Computed values

CuAl2-type Ta2Ni (I4/mcm), wavelength: 633, thickness: 10 by r²SCAN, from the optical spectrum -> plasma energy of the free electrons 3.94 eV